formula & symmetry & method & remark & result \\
\hline
magnesium manganese gallium oxide MgMn2GaO6 & No. 1 & r2SCAN+U & - & unit cell volume 97.80 Å³; number of formula units Z 1 \\
L10 GaTi & - & DFT (PBEsol) & - & unit cell volume 30.19 Å³; number of atoms in the cell 2 \\
TiNbSi4 & Amm2 & PET-OMat-S (machine-learned potential) & - & unit cell volume (Z = 2) 176.7 Å³; volume per atom 14.72 Å³ \\
Ag2BaSe2SiTe2 & No. 5 & DFT (PBEsol) & - & unit cell volume 443.1 Å³; number of formula units Z 2 \\
C3GePb3Sn & No. 25 & r2SCAN+rVV10 & - & unit cell volume (Z = 1) 165.8 Å³ \\
silicon carbide & No. 164 & DFT (PBE) & - & unit cell volume 128.5 Å³; number of formula units Z 6 \\
klockmannite copper(II) selenide & - & rev-vdW-DF2 & - & unit cell volume 242.2 Å³; number of atoms in the cell 12 \\
K2SSe3SrZn2 & No. 8 & hybrid DFT (HSE06) & - & unit cell volume (18 atoms) 515.9 Å³ \\
manganese gallium boride Mn3GaB & No. 221 & DFT (r2SCAN) & - & unit cell volume (5 atoms) 65.35 Å³ \\
FLuSe & No. 194 & DFT (r2SCAN) & - & unit cell volume (6 atoms) 104.9 Å³; volume per atom 17.49 Å³ \\
AlAs4BGa2 & No. 160 & PET-OMat-S (machine-learned potential) & - & unit cell volume (hexagonal axes, Z = 3) 509.4 Å³ \\
aluminum niobate & No. 115 & DFT (PBEsol) & - & unit cell volume (Z = 1) 58.42 Å³ \\
Mg3Au2In2Ge2 & Cm & DFT (PBEsol) & - & unit cell volume 373.9 Å³; number of atoms in the cell 18 \\
lithium silver gold hydride Li3AgAuH5 & No. 44 & PBE+D3(BJ) & - & unit cell volume 184.4 Å³; number of formula units Z 2 \\
YAg2Ga2 intermetallic & No. 69 & DFT (PBEsol) & - & unit cell volume 380.9 Å³; number of formula units Z 4; volume per atom 19.04 Å³ \\
tin lead titanium oxide SnPbTi2O6 & No. 107 & DFT (r2SCAN) & - & unit cell volume 265.7 Å³; number of atoms in the cell 20 \\
Ga4GeSb2Te & No. 82 & r2SCAN+rVV10 & - & unit cell volume (Z = 2) 436.3 Å³ \\
PbSSe2Sn2 & No. 164 & TM & doubtful: the cell isn't fully relaxed & unit cell volume (Z = 1) 157.8 Å³; volume per atom 26.30 Å³ \\
MnFe6Co intermetallic & No. 123 & DFT (PBEsol) & - & unit cell volume (8 atoms) 86.66 Å³ \\
strontium tin oxide Sr9Sn3O2 & No. 164 & DFT (r2SCAN) & - & unit cell volume (14 atoms) 427.7 Å³ \\
vanadium platinum selenide VPt3Se8 & No. 164 & PBE+D3(BJ) & - & unit cell volume (Z = 1) 240.1 Å³ \\
ScMoGa2 & Pmm2 & DFT (PBE) & - & unit cell volume (Z = 1) 69.61 Å³ \\
AlAsGa3N3 & No. 8 & DFT (PBEsol) & - & unit cell volume 215.5 Å³; number of atoms in the cell 16 \\
BaCaRuInO6 & F-43m & rVV10 & not the ground state & unit cell volume 553.8 Å³; number of atoms in the cell 40 \\
AlGa3N2P2 & No. 156 & r2SCAN+D3(BJ)-ATM & - & unit cell volume (8 atoms) 123.2 Å³ \\
Ge4MgO12Zn3 & No. 5 & DFT (r2SCAN) & - & unit cell volume 444.2 Å³; number of formula units Z 2 \\
AgIn6Sn intermetallic & No. 123 & MACE-MPA-0 (machine-learned potential) & - & unit cell volume (8 atoms) 206.5 Å³ \\
HfGeSi2N4O2 & P1 & DFT (PBE) & - & unit cell volume 140.6 Å³; number of formula units Z 1 \\
indium copper oxide InCuO & No. 67 & DFT (PBE) & - & unit cell volume (12 atoms) 225.1 Å³ \\
GeN8PbSi4 & No. 216 & DFT (PBEsol) & - & unit cell volume (56 atoms) 536.6 Å³; volume per atom 9.581 Å³ \\
calcium palladium phosphide CaPd4P2 & No. 136 & MACE-MPA-0 (machine-learned potential) & - & unit cell volume (Z = 2) 226.7 Å³ \\
zirconium tantalum indium carbide Zr3TaIn2C2 & No. 156 & DFT (r2SCAN) & - & unit cell volume (Z = 1) 140.7 Å³ \\